We ran DFT (PBEsol) on NaBa2O6At (space group Fm-3m) and found that its cell volume V (40 atoms) is 605.2 Å³.
When RhRu3La2 (space group R-3m) is calculated with DFT (PBEsol), the cell volume V (hexagonal axes, Z = 3) is 329.4 Å³.
When Al6YSr (space group Pmm2) is calculated with r2SCAN meta-GGA, the conventional cell volume is 171.2 Å³, the number of formula units Z is 1 and the volume per atom is 21.40 Å³.
When MgTi2O4 (space group Fd-3m) is calculated with HSE06 hybrid DFT, the unit cell volume (56 atoms) is 601.2 Å³.
We ran DFT-LDA on wurtzite InAs (space group P63mc) and found that its unit-cell volume (Z = 2) is 108.9 Å³ and its volume per atom is 27.23 Å³.
When PbB2S4 (space group I422) is calculated with WC, the unit cell volume is 261.1 Å³ and the number of atoms in the cell is 14.
When AlB5N6 (space group P-62m) is calculated with PET-OMat-S+D3(BJ) (machine-learned potential), the conventional cell volume (Z = 1) is 113.0 Å³ and the volume per atom is 9.418 Å³.
When InSc4Y3N8 (space group Pmmm) is calculated with DFT (PBEsol), the volume of the conventional unit cell is 201.6 Å³ and the number of formula units Z is 1.
We ran DFT (PBEsol) on Lu2Si2O7 (space group C2/m) and found that its cell volume (22 atoms) is 277.4 Å³ and its volume per atom is 12.61 Å³.
When cesium trifluoromethoxide (CsCOF3) (space group P21/c) is calculated with HSE06+D3, the volume of the unit cell is 431.8 Å³, the number of atoms in the cell is 24 and the volume per atom is 17.99 Å³.
When Ti2WAl3 (space group Cmmm) is calculated with r2SCAN meta-GGA, the unit cell volume is 187.4 Å³ and the number of formula units Z is 2.
We ran r2SCAN+D3(BJ) on CaSr3S2Cl4 (space group Pm) and found that its volume of the unit cell is 286.0 Å³ and its number of formula units Z is 1.